Computed values

At the mBEEF level, CNbTi [No. 8] (remark: doubtful: the cell and its end members may not have kept one structure) shows an energy of mixing from Nb2C and Ti2C in the P-3m1 structure of -4.436 meV/atom.